First-principles data

crystal; symmetry; case; functional; deformation potential constant for holes [eV]
Sb2TeS2; R3m; temperature: 900, bands: hse06, carriers: holes, doping: 19; strained cells' levels (r2SCAN, without spin-orbit coupling); 3.3
CsTe4Se2; P1; -; strained cells' levels (r2SCAN, without spin-orbit coupling); 0.6